MgCd2ZnO4 (Imma) | MACE-MPA-0 (machine-learned potential) | conventional cell volume (32 atoms): 375.0 Å³
ScCu2 (I4/mmm) | DFT-r2SCAN | cell volume V: 88.98 Å³ | number of formula units Z: 2 | volume per atom: 14.83 Å³